[r2SCAN shifted to the HSE06 gap] BaCa2ZnO4 in Cmcm: n∞ = 1.89, ε_inf = 3.57, refractive index n (λ = 589 nm) = 1.92, Δn(λ → ∞) = 0.027, birefringence Δn at 589 nm = 0.029, Abbe number = 37
[BEEF-vdW] H-phase Ti2AlC: density of electronic states g(E) within roughly 0.4 eV on either side of the Fermi level = 0.396 states/eV per atom
[r2SCAN meta-GGA] T′-Sm2CuO4 in I4/mmm (remark: 4f levels left out): calculated smallest direct gap = 0.92 eV, calculated band gap with SOC = 0.29 eV; vs observed: optical gap = 1.2 eV
[DFT (PBEsol)] wurtzite GaN in P63mc, -2.4% uniaxial strain along [1-100]: total energy per atom referenced to zero strain = 5.951 meV/atom, uniaxial stress σ (positive in tension) = -6.828 GPa
[PET-OMat-S (machine-learned potential)] MgHgSe2 in P-4m2, (001) biaxial strain, ε∥ = +3.6%, ε⊥ = 0: total energy per atom referenced to zero strain = 20.27 meV/atom, avg. in-plane stress (+ = tension) = 2.890 GPa
[r2SCAN meta-GGA] La3Ru8B6 in Fmmm (remark: In frozen waves, with the same functional and other k-points, the mode nearest to the one at 38i cm⁻¹ lies at 5, so that frequency is doubtful): pressure coefficient of the highest-frequency mode = 5.2 cm-1/GPa, Grüneisen parameter of the highest-frequency mode = 1.63, minimum mode Grüneisen parameter for frequencies at or above 50 cm-1 = -2.1, bulk modulus = 197 GPa
[r2SCAN meta-GGA] Mg8Sn2Si in C2/m: ρλ along the worst axis = 31.6 ×10⁻¹⁶ Ω m²
[r2SCAN+rVV10] Cs2K3TlCl6 in C2/m: DOS effective mass md* of the conduction band = 1.1 mₑ, effective conduction band density of states (300 K) = 3e+19 cm⁻³, energy separation to the next conduction band = 0.44 eV, mh* = 5.0 mₑ, mh* (DOS) = 5.1 mₑ, VB effective density of states at room temperature = 2.9e+20 cm⁻³